{"compound": "PdAm(IO3)4", "space_group": "P1", "method": "DFT (r2SCAN)", "Pd-projected spin moment magnitude from a calculation with spin-orbit coupling [μB]": 0.56, "Am-projected spin moment magnitude from a calculation with spin-orbit coupling [μB]": 5.48, "net spin moment with SOC [μB per formula unit]": 6.83}
{"compound": "tetragonal HfMnIrAl", "space_group": "No. 119", "method": "DFT (r2SCAN)", "Mn-projected spin moment magnitude from a calculation with spin-orbit coupling [μB]": 3.75}
{"compound": "HfNbO4", "space_group": "P21/c", "method": "DFT (r2SCAN)", "Nb-projected spin moment magnitude from a calculation with spin-orbit coupling [μB]": 0.46}
{"compound": "tetragonal Ni2Pt9Ag", "space_group": "No. 123", "method": "DFT (r2SCAN)", "Ni-projected spin moment magnitude from a calculation with spin-orbit coupling [μB]": 1.04}
{"compound": "Fr2MnI4", "space_group": "P21/m", "method": "r²SCAN+U+rVV10", "Mn-projected spin moment magnitude from a calculation with spin-orbit coupling [μB]": 4.49}
{"compound": "Ac3Os2O10", "space_group": "C2/m", "method": "DFT (r2SCAN)", "Os-projected spin moment magnitude from a calculation with spin-orbit coupling [μB]": 0.50}
{"compound": "monoclinic Na3LiCuTeO6", "space_group": "No. 5", "method": "r²SCAN+U", "Cu-projected spin moment magnitude from a calculation with spin-orbit coupling [μB]": 0.70, "net spin moment with SOC [μB per formula unit]": 1.00}
{"compound": "HfTi6Sn6", "space_group": "P6/mmm", "method": "DFT (r2SCAN)", "Ti-projected spin moment magnitude from a calculation with spin-orbit coupling [μB]": 0.71}